In2ZnLa3 in P4/mmm, no. 123; r2SCAN meta-GGA; cell volume V: 176.6 Å³; number of formula units Z: 1; volume per atom: 29.44 Å³
CoCeGe3 in Fmm2, no. 42; HSE06 hybrid DFT; cell volume V (Z = 4): 348.3 Å³